DFT results

r2SCAN+rVV10 run on La6BiS4 (Cmcm, #63) finished: mean Bader basin volume V_Bader of La = 25.5 Å3, mean Bader basin volume V_Bader of Bi = 45.5 Å3, mean Bader basin volume V_Bader of S = 27.9 Å3
r2SCAN run on Ti0.875Zr0.125O2 (Pbca), random alloy finished: enthalpy of formation = -3.36 eV per atom
r2SCAN run on Ti5Pd6Zn (Immm, #71) finished: principal EFG component V_zz at the Zn site = -0.96 ×10²¹ V/m², (V_xx − V_yy)/V_zz at the Zn site = 0.29, magnitude of e²qQ/h at the Zn site = 2.84 MHz, highest Zn NQR frequency = 0.838 MHz
r2SCAN+rVV10 and r2SCAN run on Ba3Al2As4 (Pnma, #62) finished: conduction-band Fröhlich electron–phonon coupling constant = 1.58, E_b (electron polaron) = 33 meV, m*_pol (electron) = 1.2 m₀, average LO phonon energy = 21 meV
r2SCAN+rVV10 run on Sr4InO5 (I4, #79) finished: density ρ = 5.46 g/cm^3, formation energy ΔE_cp relative to the most competing phases = 127 meV atom⁻¹, cohesive energy per atom = 5.11 eV per atom, density of states at the Fermi level = 0.13 per eV per atom
r2SCAN+rVV10 run on CoSi2(111)–ZrNCl monolayer interface finished: ideal work of separation (unrelaxed) = 0.296 J/m^2, interfacial spacing = 3.209 Å, contact work function = 5.063 eV, vacuum-level shift ΔE_vac upon sheet adsorption = -0.127 eV
PBEsol run on ordered Ga0.2Al0.8N (I-4, #82) finished: enthalpy of formation = -1.28 eV per atom
r2SCAN+rVV10 run on WP2(010) (Cmc2_1)/CsN3(101) (I4/mcm) interface (remark: this method failed a lab check: work of separation) finished: interface separation energy = 0.67 J/m^2
HSE06 run on AsP, two-dimensional (2D) nanosheet (remark: doubtful) finished: conduction band minimum below the vacuum level = 4.02 eV
r2SCAN run on MgZn4Se3Te2 (Cm) finished: shortest center-to-vertex distance in the Zn coordination polyhedron = 2.448 Å, longest Zn bond length in the first coordination shell = 2.650 Å
r2SCAN+U run on NiFe3Sb2(PO4)6 (R3, #146) finished: E_hull = 87 meV atom⁻¹, density ρ = 3.77 g/cm^3, energy of formation including the spin-orbit interaction = -2.061 eV per atom
r2SCAN shifted to the HSE06 gap run on Pm2Be2GeO7 (P-42_1m, #113) (remark: 4f levels left out) finished: energy at which direct absorption first reaches 1 per micrometre = 6.35 eV, calculated optical absorption onset relative to E_g = 0.07 eV, energy at which direct absorption first reaches 10 per micrometre = 6.94 eV, α_direct at λ = 589 nm = 0.00 per μm, η_max of an ideal 0.5 μm thick solar cell (direct transitions only) = 0.0 %
r2SCAN + spin-orbit coupling run on Zn2AlO2N (Cmc2_1, #36), electron carriers finished: absolute Seebeck coefficient S(T = 600 K) at doping level N = 1e+18 cm⁻³ = -419 uV/K, absolute Seebeck coefficient S(T = 600 K) at doping level N = 1e+19 cm⁻³ = -228 uV/K, absolute Seebeck coefficient S(T = 600 K) at doping level N = 1e+20 cm⁻³ = -79 uV/K
PBEsol run on K2LiAsO4 (P2_1/c, #14) finished: total magnetic moment per atom = 0.00 μ_B/atom
r2SCAN run on Li4US4 (C2/m) finished: density-of-states mass of conduction electrons = 8.7 m₀, conduction-band effective DOS at 300 K = 6.5e+20 cm^-3, gap to the next-higher conduction band in the same spin channel = 0.10 eV, effective hole mass = 2.0 m₀, valence-band density-of-states effective mass = 6.1 m₀, effective valence band density of states (300 K) = 3.7e+20 cm^-3
r2SCAN run on Pd7Au3Zn2 (Fmmm), Ga substituting for Zn, 1 in 6 finished: mean density of states in a window of roughly ±0.4 eV centred on E_F = 0.642 states/eV per atom
r2SCAN+rVV10 run on C13H18N2O2S (P-1, #2) finished: E_hull = 195 meV atom⁻¹, cohesive energy per atom = 4.61 eV per atom, density ρ = 1.43 g/cm^3
r2SCAN run on La2CuN2F2 (I4/mmm, #139), at a temperature of 300 K finished: median heat-carrier MFP = 16 nm, κ-weighted median phonon speed = 2.8 km/s, median phonon scattering time for heat-carrying modes = 6.0 ps
PET-OMat-S (machine-learned potential) run on stannite copper cadmium germanium selenide (I-42m, #121), Hg_Cd center, 1-in-5 replacement finished: ΔE_sub = 0.79 eV
HSE06 run on wurtzite aluminum nitride, V_N-Sc_Al pair finished: defect magnetic moment μ in the q = +3 state = 0 μB, defect magnetic moment μ in the q = +2 state = 1 μB, defect magnetic moment μ in the q = +1 state = 0 μB, defect magnetic moment μ in the q = 0 state = 1 μB, defect magnetic moment μ in the q = -1 state = 2 μB, defect magnetic moment μ in the q = -2 state = 1 μB
HSE06 run on CeYGeCl2 (P3m1) finished: calculated direct gap E_g^dir = 0.57 eV
r2SCAN run on Ca3Er2PuN6 (C2/m, #12) finished: effective valence band density of states (300 K) = 3.8e+19 cm^-3, energy offset ΔE to the next same-spin valence band = 0.81 eV, energy spacing ΔE between the α- and β-spin valence-band tops = 1.04 eV
r2SCAN run on lithium orthothioborate (Li3BS3) (Pnma, #62), at a temperature of 600 K finished: lattice contribution to the thermal conductivity along a within one grain of size 100 nm = 1.4 W/m-K, lattice contribution to the thermal conductivity along b within one grain of size 100 nm = 1.2 W/m-K, intragrain lattice thermal conductivity along c for a grain size of 100 nm = 1.3 W/m-K
r2SCAN run on Gd2BiO2 (I4/mmm, #139) finished: B_0 = 73 GPa
r2SCAN run on PdRhO3 (Cmmm) finished: plasma energy = 1.39 eV, rms band velocity at the Fermi level = 1.80 ×10⁵ m/s, product of electrical resistivity ρ and carrier mean free path λ = 48.3 ×10⁻¹⁶ Ω m², minimum plasma frequency = 1.26 eV, max. plasma freq. = 1.61 eV, product of resistivity and electron mean free path along the most favourable axis = 38.3 ×10⁻¹⁶ Ω m²
r2SCAN with HSE06's shift run on amorphous Ge0.31Sb0.31Se0.38 (remark: a learned potential made the glass) finished: RI at 1550 nm = 4.380
r2SCAN+U run on Sr2CuWO6 (I4/mmm) finished: enthalpy of formation = -2.49 eV per atom
r2SCAN+rVV10 run on RuNF2 (C2/m) finished: density ρ = 5.61 g/cm^3, formation energy ΔE_cp relative to the most competing phases = -33 meV atom⁻¹, cohesive energy per atom = 4.61 eV per atom
HSE06 + spin-orbit coupling run on KYSiS4 (P2_1, #4), p-type carriers finished: absolute Seebeck coefficient S(T = 600 K) at doping level N = 1e+18 cm⁻³ = 732 uV/K, absolute Seebeck coefficient S(T = 600 K) at doping level N = 1e+19 cm⁻³ = 534 uV/K, absolute Seebeck coefficient S(T = 600 K) at doping level N = 1e+20 cm⁻³ = 336 uV/K, absolute Seebeck coefficient S(T = 600 K) at doping level N = 1e+21 cm⁻³ = 145 uV/K
r2SCAN run on RbMgScO3 (Cmcm, #63) finished: mean Bader basin volume V_Bader of Rb = 22.0 Å3, mean Bader basin volume V_Bader of Mg = 5.0 Å3, mean Bader basin volume V_Bader of Sc = 9.0 Å3, mean Bader basin volume V_Bader of O = 16.1 Å3
r2SCAN+rVV10 run on I4/mmm MoSi2(110) on R-3m RbHoS2(0001), fit 2 finished: shortest interatomic distance across the interface = 3.53 Å, interface dipole = 2.43 eV
r2SCAN run on α-lithium nitridovanadate finished: closest V–N contact distance = 1.83 Å, closest Li–N contact distance = 2.05 Å